Calculated properties

[a model fitted to full electron-phonon transport (PBEsol, on bands fitted to HSE06's)] AlCdCuTe4Zn [I-4], carriers: electrons: maximum n-type power factor (direction-averaged, from a model fitted to full matrix elements) = 9.6 μW/(cm K²)